- AuNiO2 in P63/mmc: PBEsol+SOC mean density of states in a window of roughly ±0.2 eV centred on E_F 0.538 states/eV per atom, highest spin magnetic moment among all atomic sites 0.743 μ_B, maximum absolute m_orb over all atomic sites 0.060 μ_B